ScPt5Ge (P4/mmm) by DFT (r2SCAN) → energy above the convex hull 0.0 meV/atom, cohesive energy E_c 6.06 eV/atom, Fermi-level density of states 0.30 per eV per atom, unrenormalized Sommerfeld coefficient γ_0 4.90 mJ/(mol K²), ρ 16.09 g/cm³, ΔE_f with SOC -0.830 eV/atom
Ta3Nb2W4 (C2/m) by DFT (r2SCAN) → energy above the convex hull 20 meV/atom, cohesive energy E_c 7.69 eV/atom, Fermi-level density of states 0.75 per eV per atom, unrenormalized Sommerfeld coefficient γ_0 15.93 mJ/(mol K²), ρ 15.96 g/cm³, ΔE_f with SOC -0.065 eV/atom
Hf4Cu2In5 (P2/m) by DFT (r2SCAN) → energy above the convex hull 35 meV/atom, cohesive energy E_c 4.34 eV/atom, Fermi-level density of states 0.55 per eV per atom, unrenormalized Sommerfeld coefficient γ_0 14.1 mJ/(mol K²), ρ 10.64 g/cm³, ΔE_f with SOC -0.235 eV/atom
Hf2TiVN (P4/mmm), on the lattice of Hf2TiTaN by PBEsol+DMFT → electronic specific heat coefficient C_el/T 19.335 mJ/(mol K²)
PtAu15 (P-6m2) by DFT (r2SCAN) → energy above the convex hull 12 meV/atom, cohesive energy E_c 3.55 eV/atom, Fermi-level density of states 0.34 per eV per atom, unrenormalized Sommerfeld coefficient γ_0 13.0 mJ/(mol K²), ρ 18.77 g/cm³, ΔE_f with SOC 0.013 eV/atom
HfRhPt (P63/mmc) by DFT (r2SCAN) → energy above the convex hull 65 meV/atom, cohesive energy E_c 6.82 eV/atom, Fermi-level density of states 0.56 per eV per atom, unrenormalized Sommerfeld coefficient γ_0 3.93 mJ/(mol K²), ρ 16.21 g/cm³, ΔE_f with SOC -0.983 eV/atom
Ag6IrF12 (R-3) by DFT (r2SCAN) → energy above the convex hull 0.0 meV/atom, cohesive energy E_c 3.22 eV/atom, Fermi-level density of states 0.39 per eV per atom, unrenormalized Sommerfeld coefficient γ_0 17.3 mJ/(mol K²), ρ 6.26 g/cm³, ΔE_f with SOC -1.395 eV/atom
Hf4GeP7 (Pm) by DFT (r2SCAN) → energy above the convex hull 46 meV/atom, cohesive energy E_c 5.38 eV/atom, Fermi-level density of states 0.15 per eV per atom, unrenormalized Sommerfeld coefficient γ_0 4.2 mJ/(mol K²), ρ 8.36 g/cm³, ΔE_f with SOC -0.955 eV/atom
Al2TeS4 (I4/m) by DFT (r2SCAN) → vibrational entropy at 50 K 19.6 J/(mol K), vibrational entropy at 100 K 60.9 J/(mol K), vibrational entropy at 200 K 135.1 J/(mol K), vibrational entropy at 298 K 191.8 J/(mol K), vibrational entropy at 600 K 304.5 J/(mol K), vibrational entropy at 1000 K 391.3 J/(mol K)
LaCo2Ge (P63/mmc) by DFT (r2SCAN) → energy above the convex hull 193 meV/atom, cohesive energy E_c 4.60 eV/atom, Fermi-level density of states 0.86 per eV per atom, unrenormalized Sommerfeld coefficient γ_0 8.12 mJ/(mol K²), ρ 7.12 g/cm³
hR3-calcium disilicide (CaSi2) by PET-MAD, by thermodynamic integration → uMLIP-predicted melting point 1200 K, heat of fusion by a universal potential 60.3 kJ/mol, ΔV/V on melting (uMLIP) 0.6 %; vs experimental value: CaSi2 (hexagonal, R-3m): melting point = 1040 °C
Ca2NiSi2 (C2/m) by DFT (r2SCAN) → energy above the convex hull 87 meV/atom, cohesive energy E_c 4.16 eV/atom, Fermi-level density of states 0.49 per eV per atom, unrenormalized Sommerfeld coefficient γ_0 5.75 mJ/(mol K²), ρ 3.11 g/cm³
LiSmPd2P2 (P-3m1), -1.2% uniaxial strain along [1-100] by PBEsol+DMFT → electronic specific heat coefficient C_el/T 6.492 mJ/(mol K²)
Sc6Ge2SiTe3 (C2/m) by DFT (r2SCAN) → energy above the convex hull 31 meV/atom, cohesive energy E_c 4.76 eV/atom, Fermi-level density of states 0.14 per eV per atom, unrenormalized Sommerfeld coefficient γ_0 4.1 mJ/(mol K²), ρ 4.90 g/cm³, ΔE_f with SOC -1.143 eV/atom
MnAu5Al2 (Pbam) by DFT (r2SCAN) → energy above the convex hull 66 meV/atom, cohesive energy E_c 3.72 eV/atom, Fermi-level density of states 0.23 per eV per atom, unrenormalized Sommerfeld coefficient γ_0 4.24 mJ/(mol K²), ρ 13.71 g/cm³, ΔE_f with SOC -0.290 eV/atom
PrZn5 (P6/mmm) by DFT (r2SCAN) → energy above the convex hull 0.0 meV/atom, Fermi-level density of states 0.33 per eV per atom, unrenormalized Sommerfeld coefficient γ_0 4.68 mJ/(mol K²), ρ 7.43 g/cm³